crystal  space group  case  theory  remark  result  experiment
MnGe4Se5  I4, No. 79  -  PBEsol+U+SOC  not the ground state  largest spin moment on one atom 4.506 μB; largest orbital moment on one atom, in size 0.009 μB  -
BaCuCrTeS2  P21/m  -  HSE  -  largest spin moment on one atom 3.204 μB  -
Tl2RuCl2Br4  C2/m  (110) surface, 5.7 Å film  r²SCAN  -  largest spin moment on one atom 1.420 μB  -
CsCrTe2  R3m, No. 160  -  GGA-PBEsol  -  largest spin moment on one atom 3.077 μB; magnetocrystalline anisotropy (positive for an easy axis) 0.063 meV/atom; magnetocrystalline anisotropy per volume (positive for an easy axis) 0.326 MJ/m³; orbital moment of the most magnetic element 0.036 μB  -
alpha-gadolinium sesquisulfide  -  (001) surface, 7.5 Å slab  HSE  -  largest spin moment on one atom 7.008 μB  -
CsMnFeO6  P-31c  -  MS0  not the ground state  largest spin moment on one atom 2.171 μB  -
Rb2MnCl4  I4/mmm  -  r²SCAN  not the ground state  largest spin moment on one atom 4.579 μB; orbital moment of the most magnetic element 0.000 μB  ordered moment = 4.4 μB (tetragonal, for Mn, 4.2 K)
neodymium oxyfluoride  P4/nmm, No. 129  -  HSE  -  largest spin moment on one atom 2.887 μB  -
ramsdellite titania  Pnma, No. 62  tungsten-for-titanium substitution, 1 of 8 replaced  r²SCAN+rVV10  doubtful: differences from other cells or methods may come from unequal k-meshes, smearings or other settings  largest spin moment on one atom 0.536 μB  -
TiFe4Ir  F-43m, No. 216  two-up, two-down spin sequence  HISS  -  largest spin moment on one atom 2.963 μB  -
MnGaNO  Pca21  -  vdW-DF-cx  not the ground state  largest spin moment on one atom 4.542 μB  -
ZnRhF6  P3  -  r²SCAN  -  largest spin moment on one atom 0.901 μB; energy relative to the R-3 order 54.80 meV/atom  -
C-type lutetium pyrosilicate  -  hafnium-for-lutetium substitution, 1 of 6 replaced  MS0  doubtful: differences from other cells or methods may come from unequal k-meshes, smearings or other settings  largest spin moment on one atom 0.568 μB  -
NbZrVS6  P3m1  -  HSE  -  largest spin moment on one atom 1.237 μB  -
Lu2CoCuO6  R-3, No. 148  -  HSE  -  largest spin moment on one atom 0.967 μB  -
Sr2CoTaO6  Fm-3m, No. 225  rubidium-for-strontium substitution, 1 of 8 replaced  GGA-PBEsol  doubtful  largest spin moment on one atom 0.065 μB  -
Mn2CoAl  F-43m, No. 216  -  HSE  doubtful: the run may have ended in a false, metastable or unconverged electronic or spin state  largest spin moment on one atom 3.752 μB  -
Rh4CoSi2  R-3m, No. 166  FM configuration  HLE17  -  largest spin moment on one atom 1.931 μB  -
BaFe2As4O14  C2/c  on the lattice of BaFe2P4O14  r²SCAN  -  largest spin moment on one atom 4.173 μB  -
Mg2ZrMnN4  P2/m, No. 10  -  AM05  -  largest spin moment on one atom 2.644 μB  -
CoRh3O8  R-3m, No. 166  -  HSE03  -  largest spin moment on one atom 0.635 μB  -
Mo2InGaO8  C2, No. 5  -  r²SCAN  -  largest spin moment on one atom 0.863 μB  -
PbMnZnF6  P312  on the lattice of BaMnZnF6  r²SCAN  -  largest spin moment on one atom 4.614 μB  -
AgNi2VS4  P-42m, No. 111  -  HSE  -  largest spin moment on one atom 0.904 μB  -
BaMnWO6  P312  -  HSE  -  largest spin moment on one atom 2.765 μB  -
Na3Li5MnO6  Cmc2_1, No. 36  -  PBE+U  -  largest spin moment on one atom 2.970 μB  -
K4IrO4  C2/m, No. 12  -  GGA-PBEsol  -  largest spin moment on one atom 1.279 μB  -
CePd2Si2  I4/mmm, No. 139  (100) surface, 4.1 Å slab  GGA-PBEsol  doubtful  largest spin moment on one atom 0.652 μB  -
Ho2CN2O2  P-3m1, No. 164  -  GGA-PBEsol  -  largest spin moment on one atom 3.841 μB  -
Sc3CoPt2  P4/mmm  at 8 GPa  PBEsol+SOC  doubtful  largest spin moment on one atom 0.420 μB  -
manganese(II) selenide  P6_3mc, No. 186  -  HSE  not the ground state  largest spin moment on one atom 4.556 μB  -
barium disilicide  P4_332, No. 212  chromium-for-silicon substitution, 1 of 16 replaced  TM  -  largest spin moment on one atom 3.665 μB  -